## Y2NiPdGa4 (Amm2)
r2SCAN meta-GGA results
formation energy relative to the convex hull: 21 meV/atom
E_coh per atom: 4.31 eV per atom
Fermi-level density of states: 0.39 per eV per atom
bare Sommerfeld coefficient: 7.28 mJ/(mol K²)
density ρ: 7.28 g/cc

## Ni4Pd3Al (Fmmm)
PBEsol+DMFT results
γ: 82.96 mJ/(mol K²)